[HSE06 hybrid DFT] tetragonal MgSc2CAs [P4/mmm]: elastic constant C33 = 211.6 GPa, elastic constant C44 = 71.47 GPa, Poisson's ratio (Hill average) = 0.193, longitudinal speed of sound in a polycrystal = 7.283 km/s, transverse speed of sound in a polycrystal = 4.493 km/s, elastic Debye temperature = 576.5 K
[r2SCAN+rVV10] L12 ZrRh3: elastic constant C33 = 356 GPa, elastic constant C44 = 158 GPa, elastic constant C66 = 158 GPa
[HSE06 hybrid DFT] tetragonal LaAu2GeSi [I4mm]: elastic constant C33 = 171.4 GPa, elastic constant C44 = 66.51 GPa, Poisson's ratio (Hill average) = 0.289, longitudinal speed of sound in a polycrystal = 4.133 km/s, transverse speed of sound in a polycrystal = 2.250 km/s, elastic Debye temperature = 274.7 K
[PBE+D3] V6O13 [C2/m]: elastic constant C33 = 244 GPa, elastic constant C44 = 59.9 GPa, elastic constant C66 = 51.2 GPa
[BLYP] jacobsite (manganese ferrite): elastic constant C33 = 192 GPa, elastic constant C44 = 69.2 GPa, elastic constant C66 = 69.2 GPa
[HSE06 hybrid DFT] tetragonal CaRu2GeAs [I4mm]: elastic constant C33 = 166.4 GPa, elastic constant C44 = 51.56 GPa, Poisson's ratio (Hill average) = 0.255, longitudinal speed of sound in a polycrystal = 5.382 km/s, transverse speed of sound in a polycrystal = 3.086 km/s, elastic Debye temperature = 390.8 K
[DFT (PBEsol)] tetragonal Y4Au3Zn [P4/mmm]: elastic constant C33 = 127.7 GPa, elastic constant C44 = 39.24 GPa, Poisson's ratio (Hill average) = 0.319, longitudinal speed of sound in a polycrystal = 3.772 km/s, transverse speed of sound in a polycrystal = 1.944 km/s, elastic Debye temperature = 230.6 K
[BEEF-vdW] half-Heusler ZrNiSn [F-43m]: elastic constant C33 = 222 GPa, elastic constant C44 = 64.9 GPa, elastic constant C66 = 64.9 GPa